Simulation summary

Q: What does r2SCAN give for Sc2Mg2Zn15 [R-3m]?
A: The product of resistivity and electron mean free path along the least favourable axis is 19.5 ×10⁻¹⁶ Ω m².

In the lab, unstrained Cu2ZnSiS4 (α, orthorhombic) shows a band gap of 3.25 eV.
Task: estimate the DD-r²SCANH result for monoclinic copper zinc silicon sulfide [No. 7] (-1.2% (100) biaxial strain).
Answer: calculated electronic band gap 3.3 eV

Q: What does r2SCAN give for shandite-type In2Ni3Se2?
A: The reflectance at 450 nm is 42 %, the reflectance at 550 nm is 46 %, the reflectance at 633 nm is 44 % and the reflectance at 650 nm is 43 %.

Task: estimate the r2SCAN result for orthorhombic IrTlTeO6 [No. 74].
Answer: electron effective mass 0.77 m_e

Task: estimate the r²SCAN with HSE06 band edges result for interstitial O in BaGeTeO6 [P312].
Answer: (+2/+1) level's depth below the conduction band minimum 4.15 eV, (+1/0) level relative to the valence band maximum 1.80 eV, (+1/0) level's depth below the conduction band minimum 3.23 eV, (0/-1) level relative to the valence band maximum 3.68 eV and (0/-1) level's depth below the conduction band minimum 1.35 eV

Q: What does r2SCAN give for the point defect As_Sn in monoclinic Sn4AgAu [No. 12] (1 out of 16)?
A: The lattice parameter along the a axis is 6.847 Å, the b is 6.646 Å, the c is 6.711 Å, the average nearest-neighbor distance at the 10-coordinate dopant site is 3.214 Å and the ΔV/V (per-atom volumes) is -0.768 %.

Q: What does r2SCAN give for K4ReO4 [C2/m]?
A: The Curie–Weiss θ is -8.9 K.

Q: What does r2SCAN give for orthorhombic MgRb2H3F [No. 71]?
A: The closest Mg–H contact distance is 1.98 Å, the closest Mg–F contact distance is 2.07 Å and the closest Rb–F contact distance is 2.89 Å.

Task: estimate the r²SCAN+rVV10 result for cubic Sn4Rb3Br12 [No. 204].
Answer: lightness in the CIE L*a*b* color space 52, redness (a*) -7, CIELAB b* (+ yellow, − blue) -7 and C* (CIELAB color) 9

Q: What does r²SCAN+D3(BJ) give for Ba2InO3Br [P4/nmm]?
A: The min. optical phonon freq. at Γ (imag. as negative) is 39.43 cm^-1, the mean clamped-ion dielectric constant is 4.004 and the zero-frequency electronic refractive index (directional average) is 2.001.

Q: What does r2SCAN give for monoclinic CrAc2O6 [No. 15]?
A: The energy above hull (E_hull) is 0.0 meV/atom, the crystal binding energy relative to isolated atoms is 6.10 eV per atom, the theoretical density is 7.16 g cm⁻³ and the formation enthalpy with spin-orbit coupling is -3.036 eV per atom.

Q: What does r²SCAN with HSE06 band edges give for interstitial O in MgZn2O3 [Imm2] (in the growth that favours it most) (remark: further charges may be stable)?
A: The formation energy in the 0 charge state with the Fermi level at the valence band maximum is 3.06 eV, the formation energy in the -1 charge state with the Fermi level at the valence band maximum is 5.79 eV and the formation energy in the -2 charge state with the Fermi level at the valence band maximum is 9.15 eV.

Q: What does r2SCAN give for orthorhombic RhLa2 [No. 62]?
A: The lightness in the CIE L*a*b* color space is 77, the redness (a*) is 0.00, the CIELAB b* (+ yellow, − blue) is 2 and the C* (CIELAB color) is 2.

Q: What does r2SCAN give for Tm4RhIn [F-43m]?
A: The 5d orbital population per Tm atom (occupied states) is 2.0, the occupied Tm 5d band center relative to the Fermi level is -1.76 eV, the 4d orbital population per Rh atom (occupied states) is 8.4, the occupied Rh 4d band center relative to the Fermi level is -2.84 eV, the 5s orbital population per In atom (occupied states) is 1.1 and the occupied In 5s band center relative to the Fermi level is -5.95 eV.

Q: What does r2SCAN give for rhombohedral Al6Ga2Ag3 [No. 166]?
A: The ε2 at 3 eV excluding the intraband (Drude) term is 7.6 and the ε2 at 5 eV excluding the intraband (Drude) term is 2.5.

Task: estimate the r2SCAN result for tetragonal Co4LaGe4 [No. 87].
Answer: density of states at the Fermi level 0.55 per eV per atom

Q: What does r²SCAN+rVV10 give for Tl2PbPuCl8 [P2/m]?
A: The energy above hull (E_hull) is 81 meV/atom, the crystal binding energy relative to isolated atoms is 3.45 eV per atom, the theoretical density is 5.11 g cm⁻³ and the formation enthalpy with spin-orbit coupling is -1.559 eV per atom.

Q: What does N12 give for monoclinic germylrubidium [No. 11]?
A: The ΔHf is -0.1 eV per atom.

Q: What does r²SCAN+rVV10 give for C4H4O6Pb [P212121]?
A: The energy above hull (E_hull) is 133 meV/atom, the crystal binding energy relative to isolated atoms is 4.97 eV per atom, the theoretical density is 4.13 g cm⁻³ and the formation enthalpy with spin-orbit coupling is -0.919 eV per atom.

Q: What does r2SCAN give for hexagonal Sn3CuFe2Hf3 [No. 189]?
A: The theoretical density is 10.95 g cm⁻³, the decomposition energy (negative if stable) is 62 meV/atom, the crystal binding energy relative to isolated atoms is 4.89 eV per atom and the electronic density of states at the Fermi level N(EF) is 0.33 per eV per atom.

Q: What does EAM (force field) give for tetragonal Ni9Co2Fe [No. 123] (4 GPa)?
A: The Hill shear modulus is 80.93 GPa, the E_VRH is 212.8 GPa, the C11 is 245.9 GPa, the C12 is 163.6 GPa, the C13 is 164.7 GPa and the C33 is 244.5 GPa.

Task: estimate the r2SCAN result for rhombohedral Au4Ir3NiLa8 [No. 166].
Answer: bandwidth of hyperbolic dispersion 0.00 eV and absorptive part ε2 of the interband dielectric function averaged from 800 to 2500 nm 27

Task: estimate the r2SCAN result for orthorhombic Sn2PtAc [No. 63].
Answer: lightness in the CIE L*a*b* color space 75, redness (a*) 0.00, CIELAB b* (+ yellow, − blue) 1 and C* (CIELAB color) 1

Q: What does r2SCAN give for tetragonal Zn4CuCa2Si3 [No. 115]?
A: The bare conduction-electron plasma energy Ep is 4.54 eV, the minimum unscreened plasma energy over polarizations is 2.68 eV, the lowest plasmon energy is 14.03 eV, the fraction of incident sunlight absorbed by an opaque specimen is 47 %, the daylight transmittance of a 10 nm film is 25 % and the bandwidth of hyperbolic dispersion is 0.15 eV.

Q: What does r²SCAN+U give for tetragonal copper(II) molybdate [No. 109]?
A: The magnetization M is 0.0 μ_B/atom.

Q: What does HSE06 give for monoclinic cadmium orthogermanate [No. 12] (with the lattice vectors of Cd2SnO4)?
A: The avg. NN distance rNN is 1.993 Å and the avg. NN distance at the Ge site (6 neighbors) is 1.993 Å.

Task: estimate the r2SCAN result for tetragonal AgPt5Ge [No. 123].
Answer: reflectance at 450 nm 57 %, reflectance at 550 nm 65 %, reflectance at 633 nm 68 % and reflectance at 650 nm 68 %

Task: estimate the r2SCAN result for trigonal SnGe3C2 [No. 156] (+0.8% (0001) biaxial strain).
Answer: min. optical phonon freq. at Γ (imag. as negative) 71.78 cm^-1

Q: What does r²SCAN+rVV10 give for La2Bi4O9 [C2]?
A: The G-modulus is 32 GPa and the Young's modulus E is 85 GPa.

Task: estimate the PBEsol result for Al7As5Sb2 [Imm2].
Answer: ΔHf -0.3 eV per atom

Q: What does DD-RSH-CAM give for the point defect Ru_Cd in cadmium telluride?
A: The lattice reorganization energy λ (h⁺ capture, initial q = -1) is 0.23 eV, the ⟨ħω⟩ (h⁺ capture, initial q = -1) is 15 meV and the lower bound on the HR factor for hole capture at charge -1 is 15.3.

Q: What does r2SCAN give for monoclinic AlGa3N4 [No. 8]?
A: The averaged LO-phonon energy ELO is 96 meV.